Computed values

When rhombohedral Ba2Pd6InAs (barium palladium indium arsenide) in R-3m, No. 166 is calculated with r²SCAN, the energy above the convex hull is 50 meV atom⁻¹, the cohesive energy Ec is 4.06 eV per atom, the density of states at the Fermi energy is 0.17 per eV per atom, the γ_bare is 3.9 mJ/(mol K²) and the ρ is 7.90 g/cc.

We ran r²SCAN on CaLaNi10 in Pmmm and found that its energy above the convex hull is 1 meV atom⁻¹, its cohesive energy Ec is 4.53 eV per atom, its density of states at the Fermi energy is 0.73 per eV per atom, its γ_bare is 20.5 mJ/(mol K²) and its ρ is 7.74 g/cc.

We ran r²SCAN on monoclinic Sc6As2S in C2/m, No. 12 and found that its energy above the convex hull is 3 meV atom⁻¹, its cohesive energy Ec is 4.86 eV per atom, its density of states at the Fermi energy is 0.61 per eV per atom, its γ_bare is 12.96 mJ/(mol K²) and its ρ is 4.10 g/cc.

When LiRhS4 in P21/c is calculated with r²SCAN, the energy above the convex hull is 0.0 meV atom⁻¹, the cohesive energy Ec is 3.84 eV per atom, the density of states at the Fermi energy is 0.08 per eV per atom, the γ_bare is 1.20 mJ/(mol K²) and the ρ is 4.09 g/cc.

When La2YTe4 in I-42d is calculated with r²SCAN+rVV10, the energy above the convex hull is 52 meV atom⁻¹, the cohesive energy Ec is 5.02 eV per atom, the density of states at the Fermi energy is 0.80 per eV per atom, the γ_bare is 13.23 mJ/(mol K²), the ρ is 6.71 g/cc and the energy of formation including the spin-orbit interaction is -1.750 eV per atom.

When tetragonal MnRhAl2 intermetallic in P4/mmm, No. 123 is calculated with r²SCAN, the energy above the convex hull is 68 meV atom⁻¹, the cohesive energy Ec is 4.64 eV per atom, the density of states at the Fermi energy is 0.36 per eV per atom, the γ_bare is 3.40 mJ/(mol K²) and the ρ is 6.50 g/cc.

When tetragonal Sc2TiRh3 intermetallic in P4/mmm, No. 123 is calculated with r²SCAN, the energy above the convex hull is 18 meV atom⁻¹, the cohesive energy Ec is 5.81 eV per atom, the density of states at the Fermi energy is 0.66 per eV per atom, the γ_bare is 9.30 mJ/(mol K²) and the ρ is 7.72 g/cc.

When orthorhombic La2PtGa3 intermetallic in Pmm2, No. 25 is calculated with r²SCAN, the energy above the convex hull is 43 meV atom⁻¹, the cohesive energy Ec is 4.60 eV per atom, the density of states at the Fermi energy is 0.81 per eV per atom, the γ_bare is 11.52 mJ/(mol K²), the ρ is 8.03 g/cc and the energy of formation including the spin-orbit interaction is -0.923 eV per atom.

When hexagonal YZrRu intermetallic in P-62m, No. 189 is calculated with r²SCAN, the energy above the convex hull is 142 meV atom⁻¹, the cohesive energy Ec is 5.71 eV per atom, the density of states at the Fermi energy is 1.11 per eV per atom, the γ_bare is 7.83 mJ/(mol K²) and the ρ is 7.10 g/cc.

We ran r²SCAN on orthorhombic CrRu3Al2 intermetallic in Cmmm, No. 65 and found that its energy above the convex hull is 0.0 meV atom⁻¹, its cohesive energy Ec is 5.42 eV per atom, its density of states at the Fermi energy is 0.52 per eV per atom, its γ_bare is 7.38 mJ/(mol K²) and its ρ is 8.64 g/cc.

We ran r²SCAN+rVV10 on Cs4LiCa3Br12 in Im-3m and found that its energy above the convex hull is 48 meV atom⁻¹, its cohesive energy Ec is 3.49 eV per atom, its density of states at the Fermi energy is 0.65 per eV per atom, its γ_bare is 30.8 mJ/(mol K²) and its ρ is 3.85 g/cc.

We ran r²SCAN+rVV10 on tetragonal Ag2Sb3Te3Se2 in I4/mmm, No. 139 and found that its energy above the convex hull is 93 meV atom⁻¹, its cohesive energy Ec is 2.84 eV per atom, its density of states at the Fermi energy is 0.30 per eV per atom, its γ_bare is 7.2 mJ/(mol K²), its ρ is 6.46 g/cc and its energy of formation including the spin-orbit interaction is -0.072 eV per atom.

We ran r²SCAN on Sc2RuIrGa4 in Amm2 and found that its energy above the convex hull is 75 meV atom⁻¹, its cohesive energy Ec is 4.78 eV per atom, its density of states at the Fermi energy is 0.60 per eV per atom, its γ_bare is 11.44 mJ/(mol K²), its ρ is 8.26 g/cc and its energy of formation including the spin-orbit interaction is -0.670 eV per atom.

When trigonal Rh2MoO6 (rhodium molybdenum oxide) in P-31m, No. 162 is calculated with r²SCAN, the energy above the convex hull is 46 meV atom⁻¹, the cohesive energy Ec is 5.11 eV per atom, the density of states at the Fermi energy is 0.06 per eV per atom, the γ_bare is 1.26 mJ/(mol K²) and the ρ is 7.08 g/cc.

When monoclinic Sr5Al2Sn7 intermetallic in C2/m, No. 12 is calculated with r²SCAN, the energy above the convex hull is 37 meV atom⁻¹, the cohesive energy Ec is 3.35 eV per atom, the density of states at the Fermi energy is 0.32 per eV per atom, the γ_bare is 10.4 mJ/(mol K²), the ρ is 5.01 g/cc and the energy of formation including the spin-orbit interaction is -0.564 eV per atom.

We ran r²SCAN on tetragonal FeNiCu intermetallic in P4/nmm, No. 129 and found that its energy above the convex hull is 74 meV atom⁻¹, its cohesive energy Ec is 4.40 eV per atom, its density of states at the Fermi energy is 0.77 per eV per atom, its γ_bare is 5.43 mJ/(mol K²) and its ρ is 8.76 g/cc.